First-principles data

We ran r2SCAN with HSE06 band edges on a Co_Zn center in ZnGaAsS (R3m) (remark: further charges may be stable) and found that its transition level above valence band (0/-1) is 1.18 eV and its transition level below conduction band (0/-1) is 0.73 eV.
We ran r2SCAN with HSE06 band edges on a Fe_Bi center in epsilon-Bi2O3 (Pccn) and found that its transition level above valence band (+2/+1) is 0.85 eV, its transition level below conduction band (+2/+1) is 2.42 eV, its transition level above valence band (+1/0) is 1.26 eV, its transition level below conduction band (+1/0) is 2.01 eV and its transition level above valence band (0/-1) is 2.26 eV.
We ran HSE06 on N on Se's site in SrIn2Se4 (Fddd) (site 32h at 0.01 0.0 0.16) and found that its transition level above valence band (0/-1) is 0.94 eV and its transition level below conduction band (0/-1) is 1.61 eV.
When interstitial H in SrCa2Te3 (Immm) is calculated with r2SCAN+rVV10 with HSE06 band edges, the transition level above valence band (+1/-1) is 1.05 eV and the transition level below conduction band (+1/-1) is 1.28 eV.